Calculated properties

CuGePSe (space group R3m) | r2SCAN meta-GGA | unit cell volume (hexagonal axes): 244.9 Å³ | number of formula units Z: 3